Calculated properties

Crystal  Symmetry  Theory  Result
tetragonal Ti12AuIn3  P4/mmm  DFT-r2SCAN  E above hull 31 meV atom⁻¹; cohesive energy E_c 4.39 eV atom⁻¹; electronic DOS g(E_F) 0.57 per eV per atom; bare Sommerfeld coefficient 21.4 mJ/(mol K²); mass density 6.34 g cm⁻³
HfIr4Al3  P4/mmm  DFT-r2SCAN  E above hull 27 meV atom⁻¹; cohesive energy E_c 6.73 eV atom⁻¹; electronic DOS g(E_F) 0.26 per eV per atom; bare Sommerfeld coefficient 4.80 mJ/(mol K²); mass density 14.71 g cm⁻³; energy of formation including the spin-orbit interaction -1.009 eV atom⁻¹
orthorhombic MnPd2  Pnma  DFT-r2SCAN  E above hull 0.0 meV atom⁻¹; cohesive energy E_c 4.26 eV atom⁻¹; electronic DOS g(E_F) 0.20 per eV per atom; bare Sommerfeld coefficient 1.41 mJ/(mol K²); mass density 9.98 g cm⁻³
Ba3P3I2  Pnma  r2SCAN+rVV10  E above hull 0.0 meV atom⁻¹; cohesive energy E_c 4.05 eV atom⁻¹; electronic DOS g(E_F) 0.17 per eV per atom; bare Sommerfeld coefficient 3.28 mJ/(mol K²); mass density 4.54 g cm⁻³; energy of formation including the spin-orbit interaction -1.518 eV atom⁻¹